{"formula": "Ca2NbN3", "sg": "Cmc21", "xc": "HSE06 hybrid DFT", "calculated energy gap [eV]": 3.88}
{"formula": "Ga2TeS4", "sg": "I4/m", "xc": "HSE06 hybrid DFT", "calculated energy gap [eV]": 2.59}
{"formula": "CaTiF5", "sg": "C2/c", "xc": "HSE06 hybrid DFT", "calculated energy gap [eV]": 3.30}
{"formula": "NiSb2Se4", "sg": "C2/m", "xc": "HSE06 hybrid DFT", "calculated energy gap [eV]": 1.26}
{"formula": "La4InSbS9", "sg": "P41212", "measured": "optical gap 2.07 eV", "xc": "HSE06+D3", "calculated energy gap [eV]": 3.10}
{"formula": "IrCo5Ni", "sg": "I4mm", "xc": "HSE06 hybrid DFT", "calculated energy gap [eV]": 0.00}
{"formula": "CdMoTeO6", "sg": "P-421m", "case": "structure from r2SCAN with the rVV10 vdW correction", "measured": "band gap 3.59 eV (tetragonal)", "xc": "PBEsol-1/2", "calculated energy gap [eV]": 3.62}
{"formula": "NbVN", "sg": "P31m", "xc": "optB88-vdW", "calculated energy gap [eV]": 0.00}
{"formula": "mullite-type BiMn2O5", "measured": "band gap 1.2 eV (approximate value)", "xc": "RPBE", "calculated energy gap [eV]": 1.12}
{"formula": "PtS", "sg": "P42/mmc", "measured": "band gap 0.64 eV (tetragonal, B17, polycrystal, thermal gap, p-type)", "xc": "DFT-LDA", "calculated energy gap [eV]": 0.46}
{"formula": "Tl2PbPo2", "sg": "R-3m", "xc": "HSE06 hybrid DFT", "calculated energy gap [eV]": 0.63}
{"formula": "PKU-5 (Al4B6O15)", "xc": "HSE06 hybrid DFT", "calculated energy gap [eV]": 7.83}
{"formula": "Cu3SnSe2S2", "sg": "C2", "xc": "r2SCAN meta-GGA", "calculated energy gap [eV]": 0.00}
{"formula": "Ca2AuN", "sg": "R3m", "xc": "r2SCAN meta-GGA", "calculated energy gap [eV]": 0.91}
{"formula": "NaRuBr6", "sg": "P42/m", "xc": "HSE06 hybrid DFT", "calculated energy gap [eV]": 1.09}
{"formula": "Li6Ba6In6NHOF36", "sg": "P1", "xc": "r2SCAN meta-GGA", "calculated energy gap [eV]": 1.71}
{"formula": "BaMgGaSn2", "sg": "I-4m2", "xc": "r2SCAN meta-GGA", "calculated energy gap [eV]": 0.00}
{"formula": "Pb3GeO8", "sg": "P-4m2", "xc": "HSE06 hybrid DFT", "remark": "doubtful", "calculated energy gap [eV]": 0.41}
{"formula": "ordered Ba1.5Ca0.5PbO3", "sg": "P-3m1", "xc": "HSE06 hybrid DFT", "calculated energy gap [eV]": 3.20}
{"formula": "Sr3Sn2O7", "sg": "Cmcm", "xc": "G0W0 with spin-orbit coupling", "calculated energy gap [eV]": 4.81}
{"formula": "Ba4YCuW2O12", "sg": "P4/mmm", "xc": "HSE06 hybrid DFT", "calculated energy gap [eV]": 1.40}
{"formula": "Sc3SeS3", "sg": "I4132", "xc": "HSE06 hybrid DFT", "calculated energy gap [eV]": 0.00}
{"formula": "RbCu2VTe4", "sg": "Ama2", "xc": "HSE06 hybrid DFT", "calculated energy gap [eV]": 1.19}
{"formula": "OsGa3", "sg": "P42/mnm", "case": "+2.4% biaxial strain in the (001) plane, other dimensions held", "xc": "HSE06 hybrid DFT", "calculated energy gap [eV]": 1.20}